Calculated properties

theta-TaN [P-6m2] by DFT-r2SCAN => softest optical mode frequency at q = 0 (negative if unstable) 530.0 cm^-1
BeSO4 [I-4], +1% biaxial strain in the (001) plane by DFT-PBEsol => Voigt–Reuss–Hill shear modulus 32.41 GPa, VRH-averaged elastic modulus E 72.01 GPa, elastic constant C11 80.21 GPa, elastic constant C12 -22.51 GPa, elastic constant C13 23.94 GPa
ilmenite-type cadmium metagermanate by DFT-HSE06 => theoretical lowest direct bandgap 3.52 eV
orthorhombic molybdenum monoboride by DFT-PBEsol => softest optical mode frequency at q = 0 (negative if unstable) 207.4 cm^-1, dimensionless electron–phonon coupling λ_el-ph 0.560, electron mean free path (EMFP) at 300 K 6.431 nm
ZrFeF₆ [No. 2] by r2SCAN+U => E_f -3.47 eV/atom
Zr2N2S [P-3m1], at 2 GPa by DFT-PBEsol => softest optical mode frequency at q = 0 (negative if unstable) 163.4 cm^-1, lattice thermal conductivity at 300 K, averaged over x, y and z 17.15 W/m-K, κ_ph(300 K) perpendicular to the c axis 20.40 W/m-K, c-axis lattice thermal conductivity at 300 K 10.66 W/m-K, mean κ_lat of the monoisotopic crystal at T = 300 K 18.10 W/m-K
InNi₄Tm [No. 216] by DFT-r2SCAN => E_f -0.41 eV/atom
Cr₂PbRb₂O₈ [No. 166] by r2SCAN+rVV10 => atomic volume 15.7 Å3/atom